Simulation summary

| Compound | Space group | Theory | Result |
|---|---|---|---|
| F$_{8}$Mg$_{2}$SrV | Cmmm | r2SCAN+U | electron effective mass for density of states calculations 0.35 m₀; conduction-band effective DOS at room temperature 5.1e+18 cm^-3; energy of the next same-spin conduction band above the lowest conduction band 1.05 eV; separation between E$_{c}$↑ and E$_{c}$↓ 0.17 eV; DOS effective mass m*$_{DOS}$ (holes) 31 m₀; effective density of states for holes at room temperature 4.4e+21 cm^-3 |
| MnNiO$_{6}$Te | P4$_{2}$nm | r2SCAN+U | electron effective mass for density of states calculations 0.48 m₀; conduction-band effective DOS at room temperature 8.2e+18 cm^-3; energy of the next same-spin conduction band above the lowest conduction band 0.08 eV; separation between E$_{c}$↑ and E$_{c}$↓ 1.11 eV; effective mass of holes 2.3 m₀; DOS effective mass m*$_{DOS}$ (holes) 4.2 m₀ |
| BaCr$_{10}$O$_{15}$ | Cmce | r2SCAN+U | electron effective mass for density of states calculations 6.0 m₀; conduction-band effective DOS at room temperature 3.7e+20 cm^-3; energy of the next same-spin conduction band above the lowest conduction band 0.00 eV; effective mass of holes 17 m₀; DOS effective mass m*$_{DOS}$ (holes) 9.0 m₀; effective density of states for holes at room temperature 6.8e+20 cm^-3 |
| orthorhombic BaGe$_{2}$ | - | r2SCAN | electron effective mass for density of states calculations 0.96 m₀; conduction-band effective DOS at room temperature 2.4e+19 cm^-3; energy offset of the second conduction band from the first 0.00 eV; effective mass of holes 0.53 m₀; DOS effective mass m*$_{DOS}$ (holes) 0.83 m₀; effective density of states for holes at room temperature 1.9e+19 cm^-3 |
| GeLa$_{2}$MoO$_{8}$ | I$\bar{4}$ | r2SCAN | electron effective mass for density of states calculations 6.0 m₀; conduction-band effective DOS at room temperature 3.7e+20 cm^-3; energy offset of the second conduction band from the first 0.02 eV; effective mass of holes 5.6 m₀; DOS effective mass m*$_{DOS}$ (holes) 14 m₀; effective density of states for holes at room temperature 1.3e+21 cm^-3 |
| Cs2CuAs | Cmcm | r2SCAN+rVV10 | electron effective mass for density of states calculations 0.70 m₀; conduction-band effective DOS at room temperature 1.5e+19 cm^-3; energy offset of the second conduction band from the first 0.78 eV; effective mass of holes 1.6 m₀; DOS effective mass m*$_{DOS}$ (holes) 1.8 m₀; effective density of states for holes at room temperature 5.9e+19 cm^-3 |
| AgVCl6 | R-3 | r2SCAN | electron effective mass for density of states calculations 3.1 m₀; conduction-band effective DOS at room temperature 1.4e+20 cm^-3; energy offset of the second conduction band from the first 0.10 eV; effective mass of holes 2.3 m₀; DOS effective mass m*$_{DOS}$ (holes) 5.7 m₀; effective density of states for holes at room temperature 3.4e+20 cm^-3 |
| AgTa2F11 | Ibam | r2SCAN | electron effective mass for density of states calculations 7.0 m₀; conduction-band effective DOS at room temperature 4.6e+20 cm^-3; energy offset of the second conduction band from the first 0.00 eV; effective mass of holes 26 m₀; DOS effective mass m*$_{DOS}$ (holes) 15 m₀; effective density of states for holes at room temperature 1.5e+21 cm^-3 |
| BCa$_{2}$N$_{3}$Sr | P4/mmm | r2SCAN | electron effective mass for density of states calculations 0.40 m₀; conduction-band effective DOS at room temperature 6.4e+18 cm^-3; energy offset of the second conduction band from the first 0.89 eV; effective mass of holes 0.80 m₀; DOS effective mass m*$_{DOS}$ (holes) 2.7 m₀; effective density of states for holes at room temperature 1.1e+20 cm^-3 |
| Cl$_{6}$OsPb | C2/c | r2SCAN+rVV10 | electron effective mass for density of states calculations 10 m₀; conduction-band effective DOS at room temperature 8e+20 cm^-3; energy of the next same-spin conduction band above the lowest conduction band 0.00 eV; effective mass of holes 7.5 m₀; DOS effective mass m*$_{DOS}$ (holes) 5.9 m₀; effective density of states for holes at room temperature 3.6e+20 cm^-3 |
| Cs$_{3}$NbOS$_{3}$ | R3m | r2SCAN+rVV10 | electron effective mass for density of states calculations 3.3 m₀; conduction-band effective DOS at room temperature 1.5e+20 cm^-3; energy offset of the second conduction band from the first 0.00 eV; effective mass of holes 2.2 m₀; DOS effective mass m*$_{DOS}$ (holes) 2.1 m₀; effective density of states for holes at room temperature 7.6e+19 cm^-3 |
| 6H-CdI2 | P-3m1 | r2SCAN+rVV10 | electron effective mass for density of states calculations 1.4 m₀; conduction-band effective DOS at room temperature 4e+19 cm^-3; energy offset of the second conduction band from the first 0.09 eV; effective mass of holes 1.5 m₀; DOS effective mass m*$_{DOS}$ (holes) 5.6 m₀; effective density of states for holes at room temperature 3.4e+20 cm^-3 |
| Ca$_{2}$MoO$_{6}$Ta | P2$_{1}$/c | r2SCAN+U | electron effective mass for density of states calculations 1.4 m₀; conduction-band effective DOS at room temperature 4.3e+19 cm^-3; energy of the next same-spin conduction band above the lowest conduction band 0.15 eV; effective mass of holes 3.8 m₀; DOS effective mass m*$_{DOS}$ (holes) 4.6 m₀; effective density of states for holes at room temperature 2.5e+20 cm^-3 |
| Cs$_{3}$InO$_{3}$ | C2/m | r2SCAN+rVV10 | electron effective mass for density of states calculations 0.43 m₀; conduction-band effective DOS at room temperature 7.2e+18 cm^-3; energy offset of the second conduction band from the first 1.61 eV; effective mass of holes 6.2 m₀; DOS effective mass m*$_{DOS}$ (holes) 7.1 m₀; effective density of states for holes at room temperature 4.7e+20 cm^-3 |
| ordered Cd$_{0.5}$Zn$_{0.5}$Se | Cm | r2SCAN+rVV10 | electron effective mass for density of states calculations 0.11 m₀; conduction-band effective DOS at room temperature 9.3e+17 cm^-3; energy offset of the second conduction band from the first 1.41 eV; effective mass of holes 0.64 m₀; DOS effective mass m*$_{DOS}$ (holes) 0.96 m₀; effective density of states for holes at room temperature 2.4e+19 cm^-3 |
| CsLaMgTe3 | Cmcm, orthorhombic | r2SCAN+rVV10 | electron effective mass for density of states calculations 0.76 m₀; conduction-band effective DOS at room temperature 1.7e+19 cm^-3; energy offset of the second conduction band from the first 0.19 eV; effective mass of holes 0.99 m₀; DOS effective mass m*$_{DOS}$ (holes) 1.9 m₀; effective density of states for holes at room temperature 6.6e+19 cm^-3 |